{"formula": "pre-perovskite PTO", "xc": "r2SCAN", "volume of the unit cell [Å³]": 588.4, "number of formula units Z": 8}
{"formula": "ZrHf2IrSi4", "sg": "Pm, monoclinic", "xc": "PBEsol", "volume of the unit cell (8 atoms) [Å³]": 128.3}
{"formula": "NbMnAu2", "sg": "P4/mmm", "xc": "r2SCAN", "volume of the unit cell [Å³]": 67.32, "number of atoms in the cell": 4, "volume per atom [Å³]": 16.83}
{"formula": "CsNaPb2F6", "sg": "R3, rhombohedral", "xc": "PBEsol", "volume of the unit cell (hexagonal axes) [Å³]": 581.0, "number of formula units Z": 3, "volume per atom [Å³]": 19.37}